With r2SCAN, we obtain for Pr2MoO6 [I41/acd] a bulk modulus B of 110 GPa. With HSE06, we obtain for Mg3Fe2O7(100) [Cmc21] (O termination above Mg, from the bulk band edges) a surface electron affinity of 4.43 eV. With Boltzmann equation in the hybrid HSE06, with Ga's mass set to 27, we obtain for 3R-CuGaO2 (temperature: 300, mass of: Ga, mass: 27.0) a relative coherence contribution to the lattice thermal conductivity at 300 K (BTE, HSE06, mass of one element modified) of 1.00 %, a HSE06-BTE ratio of four-phonon to total scattering for heat-conducting modes at T = 300 K, with the mass of one atomic species altered of 9.0 %, a κL-weighted median phonon MFP at 300 K (HSE06 BTE, one element's atomic mass modified) of 72.9 nm, an a-axis lattice thermal conductivity at 300 K (BTE, HSE06, atomic mass of one element modified) of 31.69 W m⁻¹ K⁻¹, a κph,b (300 K, HSE06 BTE, modified mass for one atomic species) of 31.69 W m⁻¹ K⁻¹ and a HSE06 phonon thermal conductivity in the c direction at 300 K from the Boltzmann transport equation with the mass of one atomic species changed of 52.68 W m⁻¹ K⁻¹. Calculations on PtCuAl [Imma] (at 10 GPa) with PBEsol yield a density of states within about 0.2 eV of the Fermi energy of 0.361 states/eV per atom. When Fe3Ga (Fm-3m) is measured, the ordered moment is 2.18 μB (for Fe, 298 K, site D). With revPBE, we obtain for D03 Fe3Ga [Fm-3m] a μ_spin(Fe) of 2.46 μB. Calculations on CsI [P63/mmc] with LDA yield a softest optical mode frequency at q = 0 (negative if unstable) of 46.85 1/cm. Calculations on electrons in Ta2Rh2GaSb [I-42d] with r²SCAN + SOC (remark: The undoped crystal's own electrons and holes change the coefficient by 10 μV/K or more up to 10¹⁸ per cm³ at 900 K, and the second set's often at heavier doping and lower temperature too. Those values hang on the gap, and on giving electrons and holes the same relaxation time. HSE06 gives these bands a gap of 1.27 eV) yield a Seebeck coefficient (1e+18 cm⁻³ doping, 300 K) of -428 uV/K, a Seebeck coefficient (1e+19 cm⁻³ doping, 300 K) of -245 uV/K, a Seebeck coefficient (1e+20 cm⁻³ doping, 300 K) of -103 uV/K and a Seebeck coefficient (1e+21 cm⁻³ doping, 300 K) of -22 uV/K. With HSE06, we obtain for Al2S3 [R-3c] a high-frequency dielectric constant ε∞ of 6.35, a refractive index (RI) of 2.52, a linear birefringence of 0.035, an electronic zero-frequency reflectivity R(0) of 0.187 and an electronic polarisability of 13.2 Å³ per formula unit. With LDA, we obtain for a phosphorus-for-carbon substitution in SnSi3CGe3 [Pmm2] (site fraction 1/4) a density of states within about 0.4 eV of the Fermi energy of 0.139 states/eV per atom. With r2SCAN, we obtain for Er3B5O12 [Pmna] a bulk modulus B of 211 GPa. With r2SCAN, we obtain for Sr2AlUS6 [P21/c] an Al–S nearest-neighbor distance of 2.41 Å, a U–S nearest-neighbor distance of 2.59 Å and a Sr–S nearest-neighbor distance of 3.00 Å. With r2SCAN, we obtain for La2Pd6BSb [R-3m] a Vzz(La) of 2.56 ×10²¹ V/m², an EFG asymmetry parameter η at the La site of 0.00, a magnitude of e²qQ/h at the La site of 12.8 MHz, a highest NQR transition frequency for La of 2.74 MHz, a Vzz(Pd) of 9.96 ×10²¹ V/m² and an EFG asymmetry parameter η at the Pd site of 0.29.